Calculated properties

crystal; space group; theory; result
Co4Ge5; Pnma; r²SCAN; cell volume V (36 atoms) 501.5 Å³
indium; I4/mmm, no. 139; PBE+D3(BJ); "cell volume V 53.19 Å³; number of atoms in the cell 2"